According to r2SCAN, HfZr3N (space group Pm-3m) has a resistivity rise at 300 K of 0.37 % per K, a resistivity at 77 K of 4.8 μΩ cm, a resistivity of 8nm wire along best of three axes at 300 K of 41 μΩ cm, a current weighted mean free path at 300 K of 3.9 nm, a Drude lifetime at 300 K of 8.6 fs and an electronic thermal conductivity by Wiedemann Franz at 300 K of 24 W/(m K).
According to r2SCAN+rVV10, PO2F (space group P212121) has a bulk modulus of 26 GPa.
According to r2SCAN, intermetallic Ag4Zn15Al (space group P4/mmm) has a permittivity at 633 nm (ε1) of -31 and a permittivity at 633 nm (ε2) of 14.
At the r2SCAN+rVV10 level, In2MgGeN4 (space group Pmn21) shows a formation energy of -0.46 eV per atom.
According to r2SCAN, NaLiZnS2 (space group P3m1) (+1.5% biaxial strain in the (0001) plane, other dimensions held) has a mean electron effective mass of 0.23 electron masses.
According to r2SCAN, intermetallic Pt5AlSn (space group P4/mmm) has a states at the Fermi level of 0.43 per eV per atom.
At the MACE-MPA-0 (machine-learned potential) level, intermetallic MgCoIrSn (space group F-43m) (using the MgRuIrSn cell parameters) shows a bulk modulus of 112 GPa.
At the HSE06 level, radium osmium oxide (Ra3OsO7) (space group P4/mbm) shows a calculated least direct gap of 1.01 eV.
According to r2SCAN, La3ScS6 (space group Pnnm) (at 300 K) has a median free path (heat carriers) of 21 nm, a median speed (heat carriers) of 2.4 km/s and a median lifetime (heat carriers) of 8.3 ps.
At the HSE06 level, a pair made of a vacancy on the O sublattice and a vacancy on the O sublattice in cuprite (Cu2O) shows a net spin moment (charge 0) of 0 μB and a net spin moment (charge -1) of 1 μB.
At the r2SCAN level, intermetallic HfIr4Zn2Ga (space group P4/mmm) shows a states at the Fermi level of 0.17 per eV per atom.
According to r2SCAN+U+rVV10, ZnMn3O7·3H2O (space group R-3) has a shear modulus of 47.1 GPa, a Young's modulus of 121 GPa, a Poisson ratio of 0.28, a density of 3.94 g/cm³, a hydrostatic bulk modulus of 83.6 GPa and a universal anisotropy index of 2.4. In experiments on it, the density is 4 g/cm³ (chalcophanite).